Task: estimate the DFT-r2SCAN result for Na2LiCuTe2 (Ibam).
Answer: hole mass (along c) 0.65 m_e, hole mass (along a) 0.69 m_e and hole mass (along b) 2.0 m_e

Q: What does MACE-MPA-0 (machine-learned potential) give for Ag3 Mg4 Pd2(10-10) surface (P-3m1) (3.9 Å slab)?
A: The surface energy is 0.97 J/m2.

Task: estimate the DFT-r2SCAN result for a neutral O vacancy in YScO3 (Ibca) (site 16f at 0.11 0.15 0.87, O-rich).
Answer: unrelaxed formation energy 7.03 eV and change of net moment 0.0 μB

Q: What does DFT-HSE06 give for Cu2 Eu1 F2 S2 Sr1 (P4mm)?
A: The computed band gap is 2.28 eV.

Q: What does DFT-PBEsol give for Co6 Ge4 Si2 Zr1 (P-6m2) (under biaxial strain of +3% in the (0001) plane, other dimensions fixed)?
A: The density of states within about 0.4 eV of the Fermi level is 0.750 states/eV per atom, the energy relative to the unstrained cell is 27.65 meV/atom and the mean in-plane stress, positive in tension is 11.14 GPa.

Task: estimate the r2SCAN+rVV10 result for Ag1 Se4 Sn2 Y1(10-1) surface (P2/m) (terminated by a half-occupied layer of AgSnSe2, with YSnSe2 beneath).
Answer: surface energy 0.39 J/m2

Q: What does DFT-r2SCAN give for Cr2 Mn1 Te6 V1(0001) surface (P-31c)?
A: The work function is 4.18 eV.

Task: estimate the DFT-r2SCAN result for Nb1 Pd9 Zr2 (P4/mmm).
Answer: resistivity times mean free path along worst axis 40.7 ×10⁻¹⁶ Ω m² and spin polarisation of current 25 %

Q: What does DFT-r2SCAN give for Cu1 Ru6 Ta5 (Immm)?
A: The shear modulus is 85.1 GPa, the Young's modulus is 231 GPa, the Poisson ratio is 0.36, the density is 14.3 g/cm³, the hydrostatic bulk modulus is 266 GPa and the universal anisotropy index is 0.64.

Q: What does DFT (LDA) give for rhombohedral BiI3?
A: The lattice constant a is 7.408 Å and the lattice constant c is 20.034 Å.
Experimentally, it has a = 7.516 Å (BiI3 type).

Q: What does MS0 give for Sb_{Se} (site 2 of 5) in Al4 Ga4 Se5 Te3 (P3m1) (substitution level 1/20)?
A: The computed widest gap near the Fermi level is 1.012 eV and the computed gap between filled and empty levels is 0.021 eV.

Task: estimate the DFT-r2SCAN result for Cs2 F6 Ir1 K1(110) surface (Fm-3m) (12.8 Å slab).
Answer: surface energy 0.40 J/m2